Calculated properties

## Th6Mg23 (Fm-3m)
r2SCAN results
energy above hull: 0.0 meV/atom
cohesive energy: 2.59 eV/atom
states at Fermi level: 0.73 per eV per atom
unenhanced Sommerfeld coefficient: 49.6 mJ/(mol K²)
density: 4.44 g/cm³
formation energy with spin-orbit coupling: -0.013 eV/atom